## P2SeS4 (space group I-4)
DFT (r2SCAN) results
unit-cell volume (Z = 8): 1410 Å³

## orthorhombic Hf-Ni-Ga compound HfNi₄Ga (space group No. 65)
hybrid DFT (HSE06) results
unit-cell volume (Z = 2): 155.1 Å³

## monoclinic Na₂SnZrS₄ (sodium tin zirconium sulfide) (space group No. 10)
DFT-PBEsol results
unit-cell volume (Z = 1): 171.3 Å³

## triclinic AgC₂SeSO₆F₆ (space group No. 1)
rVV10 results
unit-cell volume: 245.0 Å³
number of atoms in the cell: 17
volume per atom: 14.41 Å³

## Sc4CoPd2Zn (space group R-3m)
HISS+SOC results
remark: doubtful: the cells may be in different spin or electronic states, so their differences needn't come from the stated change
unit-cell volume (hexagonal axes): 423.9 Å³
number of formula units Z: 3
volume per atom: 17.66 Å³

## rhombohedral VFe₄AlSi₂ (vanadium iron aluminum silicide) (space group No. 166)
PET-OMat-S (machine-learned potential) results
unit-cell volume (hexagonal axes, 24 atoms): 263.4 Å³

## orthorhombic VNbO₂Se₂ (space group No. 65)
DFT-PBEsol results
unit-cell volume: 183.3 Å³
number of formula units Z: 2
volume per atom: 15.27 Å³

## MgMoF8 (space group P2/c)
HSE06+D3 results
unit-cell volume (Z = 8): 1082 Å³
volume per atom: 13.52 Å³

## rhombohedral GaB₃N₃As (space group No. 160)
DFT-PBEsol results
unit-cell volume (hexagonal axes, 24 atoms): 217.6 Å³

## CuIn3Te5 (space group P21)
r2SCAN+rVV10 results
unit-cell volume (18 atoms): 594.2 Å³

## monoclinic CaCr₂F₁₀ (calcium chromium fluoride) (space group No. 5)
r2SCAN+U results
unit-cell volume: 384.0 Å³
number of formula units Z: 2
volume per atom: 14.77 Å³

## orthorhombic CuSbSe (space group No. 31)
DFT (r2SCAN) results
unit-cell volume: 128.3 Å³
number of atoms in the cell: 6